CrHf₂Pd [Fm-3m, No. 225]
functional: TASK
remark: doubtful
⟨vF⟩: 3.222 10⁵ m/s

TiSe₂ [R-3m, No. 166], biaxially strained by +0.8% in the (0001) plane
functional: r2SCAN+D3(BJ)
⟨vF⟩: 3.309 10⁵ m/s
strain energy per atom: 0.996 meV per atom
average of the two in-plane principal stresses (tension taken as positive): 1.116 GPa

AuAgIn₂ [P3m1, No. 156], at 3 GPa
functional: DFT (r2SCAN)
remark: doubtful
⟨vF⟩: 10.09 10⁵ m/s

Al₂RuPd [Fm-3m, No. 225]
functional: DFT (r2SCAN)
remark: doubtful
⟨vF⟩: 5.219 10⁵ m/s

Nb₃In [P4/mmm, No. 123]
functional: DFT (LDA)
remark: doubtful
⟨vF⟩: 3.124 10⁵ m/s